First-principles data

Formula; Space group; System; Theory; Remark; Result
Cs2PdCrS4; Fddd; -; r²SCAN+rVV10 shifted to the HSE06 gap; -; "computed absorption edge offset above Eg 0.08 eV; optical absorption edge at 10 μm⁻¹ (direct transitions only) 1.77 eV; direct-transition absorption coefficient α(589 nm) 18 per μm; theoretical maximum power conversion efficiency of a 0.5 μm thick solar cell from direct absorption 30.0 %"
Ca₅Mg₃; I4/mcm; -; DFT-r2SCAN; -; computed band gap Eg 0.0 eV
La₃FeSiS₇; P6₃; -; DFT-r2SCAN; -; "molecular-field ordering temperature 328 K; Weiss temperature θW -327 K; magnon band width 58 meV; max. magnon speed 27 km/s"
Zr₄Ru₇Ge₆; Im3̄m; point defect V_{Ru}[0] (12-fold site), 34-atom simulation cell; DFT-HSE06; -; electronic DOS in a window of about ±0.4 eV centered on the Fermi energy 0.337 states/eV per atom
MgPd6Te2; P-62m; -; DFT-r2SCAN; -; "imaginary dielectric function ε2 (interband only) at 0.5 eV 72; imaginary dielectric function ε2 (interband only) at 0.75 eV 60; imaginary dielectric function ε2 (interband only) at 1 eV 29; imaginary dielectric function ε2 (interband only) at 1.25 eV 22; imaginary dielectric function ε2 (interband only) at 1.5 eV 17; imaginary dielectric function ε2 (interband only) at 2 eV 24"
TaPt3; Pmmn; (001) surface, ending in 2 Pt over TaPt; DFT-r2SCAN; -; workfunction 5.2 eV
Zr2Ni12P7; P-6; -; r²SCAN with the coupling to phonons; -; electronic specific heat coefficient γ calculated with r2SCAN 21.25 mJ/(mol K²)
Sm₂Pt₉Al₁₄; I4/mmm; -; DFT-PBEsol; 4f levels left out; computed band gap Eg 0.0 eV
CsRb₂CdH₅; I4/mcm; point defect Cr_{Cd}; r²SCAN with HSE06 band edges; -; "ZPL (h⁺ capture at q = -1) 2.49 eV; relaxation energy for hole capture in charge state -1 0.99 eV; average phonon energy for hole capture in charge state -1 72 meV; classical energy barrier for hole capture by multiphonon emission at charge -1 0.57 eV; luminescence peak if a centre of charge -1 captures a hole radiatively 1.50 eV; PL FWHM (300 K, hole capture, initial charge -1) 0.67 eV"
LaMg₂NbN₄; I4̄2m; -; r²SCAN with independent particles and HSE06's gap, at long wavelengths; -; "independent-particle birefringence Δn in the long-wavelength limit 0.054; long-wavelength refractive index (IPA) 2.49"
Co₂PtPdCuSi; Pmm2; m/n superlattice, m = 3, n = 3; BEEF-vdW; doubtful: it includes the strain energy of another functional's geometry; enthalpy of formation 0.1 eV/atom
ScPtZn₃; Pm3̄m; -; DFT-r2SCAN; -; "unscreened Drude plasma frequency ħω_p 3.17 eV; energy of the lowest plasmon mode 14.06 eV; negative of the ratio of the real to the imaginary part of the permittivity at 633 nm 0.35; solar absorptance of an opaque sample 41 %; visible transmittance T_vis at a film thickness of 10 nm 34 %; ⟨ε2^inter⟩ (800–2500 nm) 42"